First-principles data

[r2SCAN+rVV10] C11H12Cl3NO3 (P-1): C 2p orbital occupancy per atom = 2.6, barycentre of the filled part of the C 2p band referenced to the valence band edge E_v = -4.72 eV, H 1s orbital occupancy per atom = 0.7, barycentre of the filled part of the H 1s band referenced to the valence band edge E_v = -5.43 eV, O 2p orbital occupancy per atom = 4.6, barycentre of the filled part of the O 2p band referenced to the valence band edge E_v = -3.82 eV
[r²SCAN] Y2Rh5B4 (Fmmm): CIELAB lightness = 78, CIE a* = -2, CIELAB b* = 9, CIELAB chroma C* = 10